Calculated properties

Formula  Space group  Case  Theory  Remark  Result
C10H20O3S2  No. 2  -  r2SCAN+rVV10  -  electrons per atom (filled shells, C 2p) 2.9; band centre from the valence band top (filled shells, C 2p) -5.67 eV; electrons per atom (filled shells, H 1s) 0.7; band centre from the valence band top (filled shells, H 1s) -5.67 eV; electrons per atom (filled shells, O 2p) 4.4; band centre from the valence band top (filled shells, O 2p) -4.02 eV
Sr2YCoO6  I4/mmm  -  r2SCAN+SOC  -  orbital moments (spins along c, Co) 0.020 μB; orbital moments (spins along a, Co) 0.054 μB
C4H12N10O8  No. 2  -  r2SCAN+rVV10  -  electron mass (at 20° from the normal to the ac plane) 3.0 m_e; electron mass (at 7° from a) 12 m_e
Pd5 Sc1 Sn1  No. 123  -  DFT-r2SCAN  -  mean Bader basin volume (Sc) 9.9 Å³; mean Bader basin volume (Pd) 18.5 Å³; mean Bader basin volume (Sn) 17.3 Å³
B2 Cs2 S7  No. 15  -  r2SCAN+rVV10  -  mean Bader charge (Cs) 0.83 e; mean Bader charge (B) 1.66 e; mean Bader charge (S) -0.71 e
Ca1 S2 Y1  No. 123  -  DFT-r2SCAN  -  nearest neighbours (Ca–S) 2.79 Å; nearest neighbours (Y–S) 2.79 Å
Mn2 Pr1 Si2  No. 139  -  DFT-r2SCAN  -  bulk modulus 90 GPa
Au1 Pt2 Sr2  No. 15  -  DFT-r2SCAN  -  mean interband ε2 from 800 to 2500 nm 23
Si1 Y1 Zn1  No. 194  -  DFT-r2SCAN  -  colour CIELAB (L*) 75; colour CIELAB (a*) 1; colour CIELAB (b*) 7; colour CIELAB (C*) 7
calcium hafnium oxide  No. 148  -  DFT-r2SCAN  -  elastic constant (C15) 12.7 GPa
As2 Fe1 Ti3  No. 11  -  DFT-r2SCAN  -  largest atomic moment 2.57 μB; magnetisation 0.29 T; size of the spin polarisation at Fermi level 33 %; lead of parallel spins over the best other order 4 meV per magnetic atom
Rb3La2AcSe6  C2/m  -  r2SCAN+rVV10  -  mean Bader charge (Rb) 0.79 e; mean Bader charge (La) 1.86 e; mean Bader charge (Ac) 2.00 e; mean Bader charge (Se) -1.35 e
B2 Ca1 Fe2 O7 (10-14)  No. 155  top layer O, then Fe, from the bulk band edges  r2SCAN+U  -  surface ionization energy 7.3 eV
Ca2 Cr1 O6 V1  No. 14  -  r2SCAN+U shifted to the HSE06 gap  -  theoretical onset above band gap 0.42 eV; onset of direct absorption at 10 per μm 2.64 eV; direct absorption at 589 nm 0.00 per μm; efficiency of an ideal solar cell 0.5 μm thick by direct absorption 11.5 %
Ba3 Fe1 O6 Rh1  No. 167  -  r2SCAN+U  -  rms displacement along one axis at 0 K (Ba) 0.035 Å; rms displacement along one axis at 0 K (Fe) 0.040 Å; rms displacement along one axis at 0 K (Rh) 0.030 Å; rms displacement along one axis at 0 K (O) 0.058 Å
Hg3 S1 Te2  No. 36  conduction electrons  r2SCAN+SOC  The undoped crystal's own electrons and holes change the coefficient by 10 μV/K or more up to 10¹⁸ per cm³ at 300 K, up to 10¹⁹ at 600 K and up to 10¹⁹ at 900 K, and the second set's often at heavier doping and lower temperature too. Those values hang on the gap, and on giving electrons and holes the same relaxation time. r2SCAN usually makes a gap too narrow  Seebeck coefficient at 900 K (doping 1e+18 per cm³) -74 μV/K; Seebeck coefficient at 900 K (doping 1e+19 per cm³) -87 μV/K